DFT results

r2SCAN run on CoRh4Y5 in P4/mmm, tetragonal finished: ρλ along the worst axis = 23.3 ×10⁻¹⁶ Ω m², spin polarisation of the current = 24 %
r2SCAN run on CoNi2S4 in Imma, orthorhombic finished: first-neighbor distance r(Ni–S) = 2.16 angstrom, first-neighbor distance r(Co–S) = 2.24 angstrom
r2SCAN with HSE06 band edges run on Bi14Mo5O36 in C2, monoclinic, N incorporated on the O sublattice (N_O), crystallographic site 4c, frac. coords. [0.2, 0.75, 0.96] finished: (2+/3+) thermodynamic transition level above the valence band edge = 0.99 eV, (2+/3+) thermodynamic transition level below the conduction band edge = 2.65 eV
PET-OMat-S (machine-learned potential) run on CuLa2NZn in P4/mmm, tetragonal finished: bulk modulus B = 75 GPa
r2SCAN+rVV10 with HSE06 band edges run on ITaTe4 in P-1, triclinic, O incorporated on the I sublattice (O_I), equilibrated with the crystal's decomposition phases (remark: further charges may be stable) finished: defect formation energy with E_F halfway between the VBM and CBM = 3.90 eV
r2SCAN run on Ca2LaS3 in Immm, orthorhombic finished: ω_p = 3.56 eV, r.m.s. Fermi speed = 5.99 ×10⁵ m/s, electrical resistivity times electron MFP = 24.0 ×10⁻¹⁶ Ω m², ω_p,min = 3.35 eV, ω_p,max = 3.67 eV, resistivity × MFP along the best axis = 22.4 ×10⁻¹⁶ Ω m²
PET-OMAD-S (machine-learned potential) run on C4MoNbSi2 in P3m1, trigonal, 4 GPa finished: frequency of the lowest Γ-point optical mode (negative values denote imaginary frequencies) = 71.59 1/cm
PBEsol run on rubidium hexafluororuthenate(V) in R-3m, rhombohedral finished: elastic stiffness constant C44 = 4.92 GPa, highest spin magnetic moment among all atomic sites = 2.085 μ_B, longitudinal wave speed c_L in a polycrystal = 2.667 km/s
r2SCAN run on rock-salt magnesia, 600 K finished: 50% thermal conductivity accumulation frequency = 232 1/cm, 90% thermal conductivity accumulation frequency = 417 1/cm
r2SCAN+rVV10 with HSE06 band edges run on CaP2Sr2 in Ibam, orthorhombic, C incorporated on the P sublattice (C_P) finished: zero-phonon line (ZPL) for hole capture at q = -1 = 1.02 eV, d_FC (hole capture, initial charge state -1) = 0.41 eV, mean phonon energy ħω for hole capture at q = -1 = 24 meV, lower-bound Huang-Rhys factor for capture of a hole by the defect with charge -1 = 17.3, ΔE_b (classical, nonradiative hole capture, q = -1) = 0.23 eV, vertical emission energy for radiative hole capture by the -1 state = 0.61 eV
r2SCAN run on AuRhV2 in P4/mmm, tetragonal finished: Fermi-level DOS including spin-orbit effects = 0.85 per eV per atom
r2SCAN run on InO9W3 in P6mm, hexagonal finished: E_form = -2.17 eV/atom
r2SCAN run on (20-1)-oriented magnesium sesquicarbide surface in C2/m, monoclinic, C termination above Mg, C and Mg finished: γ_surf = 0.89 J m-2
r2SCAN run on As4Ca3Pd4 in Pmmm, orthorhombic finished: ρλ along the worst axis = 34.9 ×10⁻¹⁶ Ω m²
r2SCAN run on cobalt thiogallate in I-4, tetragonal finished: percentage change in lattice constant a for a volume change of 1% = 0.36, % change in c per 1% change in cell volume = 0.27
PBEsol run on Pb2Zn2Se3Te in P3m1 finished: E_form = -0.38 eV/atom